First-principles data

Crystal, Symmetry, Functional, Mean atomic volume of the structure optimised with a machine-learned potential and not with DFT [Å^3/atom], ΔE_f with both energy and relaxation from an ML potential instead of DFT [eV atom⁻¹], "MLIP energy above competing phases (MLIP-relaxed structure, no DFT relaxation) [meV per atom]"
MnCuLiSiO4, No. 82, "a learned potential, on a structure that the potential relaxed and DFT didn't", 10.91, -2.266, 65
Li5Si2B12, No. 166, "a learned potential, on a structure that the potential relaxed and DFT didn't", 11.85, -0.096, 144
Sc3BiTe6, No. 11, "a learned potential, on a structure that the potential relaxed and DFT didn't", 30.86, -1.076, 31